Simulation summary

NbVWMo (F-43m) by DFT-r2SCAN => interband ε2 (0.5 eV) 53, interband ε2 (0.75 eV) 37, interband ε2 (1 eV) 25, interband ε2 (1.25 eV) 27, interband ε2 (1.5 eV) 29, interband ε2 (2 eV) 26
HfZrNi4 (F-43m) by DFT-r2SCAN => interband ε2 (0.5 eV) 67, interband ε2 (0.75 eV) 50, interband ε2 (1 eV) 48, interband ε2 (1.25 eV) 54, interband ε2 (1.5 eV) 61, interband ε2 (2 eV) 26
V4GeC2 (R-3m) by DFT-r2SCAN => interband ε2 (0.5 eV) 64, interband ε2 (0.75 eV) 41, interband ε2 (1 eV) 37, interband ε2 (1.25 eV) 34, interband ε2 (1.5 eV) 34, interband ε2 (2 eV) 29
MgPdAuGa (Pmmm) by DFT-r2SCAN => interband ε2 (3 eV) 6.7, interband ε2 (5 eV) 5.2
Mo3Rh2Ir3 (Immm) by DFT-r2SCAN => interband ε2 (3 eV) 29, interband ε2 (5 eV) 9.3
η-carbide Mo6Ni6C by DFT-r2SCAN => interband ε2 (3 eV) 22, interband ε2 (5 eV) 11
SrTiIr2Al (I-4m2) by DFT-r2SCAN => interband ε2 (3 eV) 14, interband ε2 (5 eV) 7.1
Y2MnCuC (P4/mmm) by DFT-r2SCAN => interband ε2 (0.5 eV) 44, interband ε2 (0.75 eV) 30, interband ε2 (1 eV) 23, interband ε2 (1.25 eV) 19, interband ε2 (1.5 eV) 12, interband ε2 (2 eV) 11
CaAl (Pmmn) by DFT-r2SCAN => interband ε2 (0.5 eV) 46, interband ε2 (0.75 eV) 43, interband ε2 (1 eV) 36, interband ε2 (1.25 eV) 32, interband ε2 (1.5 eV) 28, interband ε2 (2 eV) 18
Ti2PtGe2 (C2/m) by DFT-r2SCAN => interband ε2 (0.5 eV) 62, interband ε2 (0.75 eV) 47, interband ε2 (1 eV) 36, interband ε2 (1.25 eV) 30, interband ε2 (1.5 eV) 27, interband ε2 (2 eV) 21
BaCu3Zn2 (P6/mmm) by DFT-r2SCAN => interband ε2 (3 eV) 9.0, interband ε2 (5 eV) 4.0
IrInSb (F-43m) by DFT-r2SCAN => interband ε2 (0.5 eV) 22, interband ε2 (0.75 eV) 34, interband ε2 (1 eV) 27, interband ε2 (1.25 eV) 18, interband ε2 (1.5 eV) 16, interband ε2 (2 eV) 13